First-principles data

Al3Cu4Mg2 (space group Cmce) / DFT (r2SCAN) / worst-axis ρ0λ: 15.1 ×10⁻¹⁶ Ω m²
C6H7NS (space group Pc) / r2SCAN+rVV10 (remark: without LO-TO splitting) / top zone-centre optical mode: 3174 cm^-1